Calculated properties

Sr$_3$PbSe$_3$S (Pm$\bar{3}$m) | r2SCAN+rVV10 | net magnetic moment: 0.00 μB/formula unit
Pd$_4$Cu$_5$Si (P$\bar{1}$) | DFT (r2SCAN) | net magnetic moment: 0.00 μB/formula unit
LaGa$_2$H (P$\bar{6}$m2) | DFT (r2SCAN) | net magnetic moment: 0.00 μB/formula unit
Zr$_2$MoCd (Fm$\bar{3}$m) | DFT (r2SCAN) | net magnetic moment: 0.00 μB/formula unit
L12 Fe$_3$Pd (Pm$\bar{3}$m) | r2SCAN+rVV10 | net magnetic moment: 8.99 μB/formula unit
D03 Fe$_3$Ni | DFT (r2SCAN) | net magnetic moment: 9.39 μB/formula unit
HfTa$_2$Ru$_3$ (Cmmm) | DFT (r2SCAN) | net magnetic moment: 0.95 μB/formula unit
LiCrGeO$_4$ (Pnma) | DFT (r2SCAN) (remark: other calculations of this phase find no net moment) | net magnetic moment: 3.00 μB/formula unit
CsNaH2 (P4/nmm) | r2SCAN+rVV10 | net magnetic moment: 0.00 μB/formula unit
Sr$_3$Ni$_4$ (P31m) | r2SCAN+rVV10 (remark: the magnetic order is undecided) | net magnetic moment: 0.85 μB/formula unit
Ba$_2$Sr$_3$Ca(BO$_3$)$_4$ (P2/m) | hybrid DFT (HSE06) | net magnetic moment: 0.00 μB/formula unit
Ba$_3$Cu$_2$HgO$_6$ (P4/mmm) | r2SCAN+U | net magnetic moment: 0.00 μB/formula unit
FeSiN$_2$ (Cc) | DFT (r2SCAN) | net magnetic moment: 0.00 μB/formula unit
CsTl$_2$I$_5$ (R3) | r2SCAN+rVV10 | net magnetic moment: 0.00 μB/formula unit
CaRu$_4$B$_4$ (I4$_1$/acd) | DFT (r2SCAN) | net magnetic moment: 0.00 μB/formula unit
Ag$_5$Ta$_4$O$_{12}$ (F$\bar{4}$3m) | DFT (r2SCAN) | net magnetic moment: 0.00 μB/formula unit
BaGa (Pm$\bar{3}$m) | DFT (r2SCAN) | net magnetic moment: 0.00 μB/formula unit
Cu$_2$NiMnO$_4$ (P2/m) | r2SCAN+U | net magnetic moment: 0.00 μB/formula unit
Cu$_2$F$_5$ (P$\bar{1}$) | DFT (r2SCAN) | net magnetic moment: 0.00 μB/formula unit
Mn2Ru2PdPt5Ni6 (Fmm2) | DFT (PBEsol) (remark: another spin order may be lower) | net magnetic moment: 9.87 μB/formula unit
MnRePt$_6$Ni (Fmm2) | DFT (PBEsol) (remark: doubtful; another spin order may be lower) | net magnetic moment: 2.46 μB/formula unit
CsAl$_2$F$_7$ (Pmma) | r2SCAN+rVV10 | net magnetic moment: 0.00 μB/formula unit
Ba$_2$As$_7$I (P2$_1$3) | DFT (r2SCAN) | net magnetic moment: 0.00 μB/formula unit
CuCr$_4$VS$_8$ (R3m) | DFT (r2SCAN) | net magnetic moment: 14.0 μB/formula unit
MnRh4Zn5 (C2/m) | DFT (r2SCAN) | net magnetic moment: 0.00 μB/formula unit
scacchite (manganese(II) chloride) (R$\bar{3}$m) | DFT (r2SCAN) (remark: not the ground state) | net magnetic moment: 5.00 μB/formula unit
K2PbMgI6 (R3) | r2SCAN+rVV10 | net magnetic moment: 0.00 μB/formula unit
Nb$_2$WOs$_5$ (Cmmm) | DFT (r2SCAN) | net magnetic moment: 0.00 μB/formula unit
Nd$_3$AgSiS$_7$ (P6$_3$) | DFT (r2SCAN) (remark: 4f moments left out) | net magnetic moment: 0.00 μB/formula unit
LaBiFe2O6 (R3) | mBJ | net magnetic moment: 0.00 μB/formula unit
TlBiGe2O6 (P-1) | DFT (r2SCAN) | net magnetic moment: 0.00 μB/formula unit
Hf$_3$WN$_6$ (Ia$\bar{3}$) | DFT (r2SCAN) | net magnetic moment: 0.00 μB/formula unit